With G0W0 with the Bethe-Salpeter equation (from r²SCAN), we obtain for VO2F in Pnma a lowest G₀W₀-BSE excitation energy at Q = 0 of 3.22 eV and a S1 exciton binding energy on the G₀W₀ band structure of 1.49 eV.
With DFT (r2SCAN), we obtain for Co4MoHf in F-43m, No. 216 a T_Curie of 1090 K, a mean-field critical temperature of 1440 K, a Weiss temperature of 1440 K and a magnon bandwidth of 576 meV.
Calculations on Au3Co2Ti3 in P-62m, No. 189 with DFT (r2SCAN) yield a Js of 0.006 T and a spin polarization of the density of states at the Fermi level of 24 %.
With DFT (r2SCAN), we obtain for Ga4Fe5Tc in Pmmm, No. 47 an average volume per atom of 13 Å^3/atom.
With r²SCAN+rVV10 with HSE06 band edges, we obtain for I4/mmm Pt2Si(100) on Cmcm BaCu4S3(011) (remark: this method failed a lab check: a barrier's change between two metals on one substrate) an electron Schottky barrier of 0.39 eV and a hole Schottky barrier of 0.47 eV.
With r²SCAN+rVV10, we obtain for KMgBi in P4/nmm an electric field gradient Vzz at K of 0.39 ×10²¹ V/m², a quadrupole asymmetry parameter for potassium of 0.00, a K NQCC (absolute value) of 0.563 MHz, a frequency of the uppermost K NQR line of 0.282 MHz, an electric field gradient Vzz at Mg of 0.168 ×10²¹ V/m² and a quadrupole asymmetry parameter for magnesium of 0.00.
Calculations on the (001) surface of Bi2PdO4 in P4/ncc with DFT (r2SCAN) yield a surface ionisation energy of 4.6 eV.
With r²SCAN with HSE06 band edges, we obtain for a V_O center in WSc6O12 in R-3, No. 148 (Wyckoff site 18f, x = 0.02, y = 0.22, z = 0.39, optimal growth conditions for forming this defect) (remark: further charges may be stable) a defect formation enthalpy with the Fermi energy at midgap of -0.23 eV.
With r²SCAN + spin-orbit coupling, we obtain for electrons as charge carriers in La2NCl3 in Ibam, No. 72 a (PF/τ)_max (300 K) of 12 ×10¹⁰ W/(m K² s), a (PF/τ)_max (600 K) of 21 ×10¹⁰ W/(m K² s) and a (PF/τ)_max (900 K) of 22 ×10¹⁰ W/(m K² s).
Calculations on BaMn2V2O8 in I41/acd (at 600 K) with r²SCAN+U yield a median heat-carrier MFP of 5.9 nm, a median group velocity of heat-carrying phonons of 2.1 km s⁻¹ and a median heat-carrier lifetime of 2.4 ps.
With a dielectric-dependent hybrid + spin-orbit coupling, we obtain for the β-Al0.75Ga1.25O3/β-AlGaO3 interface grown on β-AlGaO3(−201) (remark: this method failed a lab check: barrier for holes) a valence-band edge of β-Al0.75Ga1.25O3 above that of β-AlGaO3 of 0.075 eV.
Calculations on Sr2ZnN2(001) covered by NiSb2(010) with r²SCAN+rVV10 yield a shortest distance across the interface of 2.12 Å and an interface dipole potential of 3.37 eV.